Computed values

According to PBEsol+DMFT, FeMgO2 in P4/mmm has a largest lasting moment of a d shell in the paramagnet of 3.839 μB and a largest instantaneous moment of a d shell of 3.859 μB.

According to PBEsol+DMFT, a (101)-oriented surface of As2Co2Nd in I4/mmm (thickness t = 7.4 Å) has a largest lasting moment of a d shell in the paramagnet of 0.264 μB, a largest instantaneous moment of a d shell of 1.421 μB and a mass enhancement of the quasiparticles of 1.353.